DFT results

Within PBEsol, ScTi2N3 (P-3m1) is found to have a logarithmic mean energy of the phonons that couple of 38.5 meV, a London penetration depth without defects of 46 nm, a coherence length without defects of 164 nm, a spread of the superconducting gap over the Fermi surface of 45 % and a product of λ and the phonons' mean square energy of 1096 meV².